Calculated properties

Pb2S3SeZn2 (P3m1) by PET-OMat-S (machine-learned potential) => cell volume 225.0 Å³, number of formula units Z 1
Ga2In2O8Si (C2/m) by PBEsol => volume of the conventional unit cell (Z = 2) 319.0 Å³, volume per atom 12.27 Å³
hcp Cu by SevenNet-0 (machine-learned potential) => unit cell volume (2 atoms) 23.60 Å³, volume per atom 11.80 Å³
NaAlS2 (I-42d) by r2SCAN+rVV10 => unit cell volume (Z = 4) 353.8 Å³
3R-CuO2Sc by r2SCAN+D3(BJ)-ATM => unit-cell volume (hexagonal axes, 12 atoms) 151.3 Å³, volume per atom 12.61 Å³
Al2Ga2Ge4Se3Te (P2/m) by r2SCAN+rVV10 => cell volume 603.1 Å³, number of formula units Z 2
CuLa2Zn7 (P-4m2) by r2SCAN => cell volume V 190.4 Å³, number of formula units Z 1, volume per atom 19.04 Å³
hexagonal Na3Sb (P63/mmc) by PBEsol => conventional cell volume (Z = 2) 231.8 Å³
Bi2NbSb (P1) by r2SCAN+rVV10 => cell volume (76 atoms) 2169 Å³
Au7CuPd (P312) by EAM (force field) => cell volume 145.8 Å³, number of formula units Z 1
Cd2Hg2SSeTe2 (Pmm2) by PET-OMAD-S (machine-learned potential) => conventional cell volume 486.8 Å³, number of atoms in the cell 16
BeH7KOs (P-1) by r2SCAN => unit cell volume (20 atoms) 222.8 Å³
OSc3 (P6_322) by PBEsol => volume of the conventional unit cell (8 atoms) 138.2 Å³
Au3MnTi4 (P4/mmm) by PBEsol => cell volume V (8 atoms) 123.9 Å³
C2Sc4SeSn (P-6m2) by LDA => volume of the unit cell (Z = 1) 131.9 Å³
Al2CuIr (Cmme) by r2SCAN => conventional cell volume (16 atoms) 212.6 Å³
CuI (P4/nmm) by PBE+D3(BJ) => conventional cell volume (4 atoms) 99.52 Å³
breithauptite (NiSb) (P63/mmc) by PBE => conventional cell volume 70.25 Å³, number of formula units Z 2
Al5As5Ga2P2 (R3m) by PBEsol => unit cell volume (hexagonal axes, Z = 3) 926.4 Å³, volume per atom 22.06 Å³
Mg2Zn2STe3 (Cm) by MACE-MPA-0 (machine-learned potential) => unit cell volume 469.9 Å³, number of formula units Z 2
Ti3VC2 (R-3m) by r2SCAN => cell volume V (hexagonal axes) 451.7 Å³, number of atoms in the cell 36, volume per atom 12.55 Å³
LaSc5Zn4 (P4/mmm) by r2SCAN => unit-cell volume 209.0 Å³, number of formula units Z 1, volume per atom 20.90 Å³
Zr2RhHg (P4/mmm) by PBEsol => cell volume V (4 atoms) 75.61 Å³
GaMn3O6 (Ia-3) by r2SCAN+U => volume of the unit cell 830.4 Å³, number of atoms in the cell 80